Compound, Symmetry, Method, Cell volume V (20 atoms) [Å³]
ordered ScP0.2As0.8, "Immm, No. 71", r2SCAN, 404.9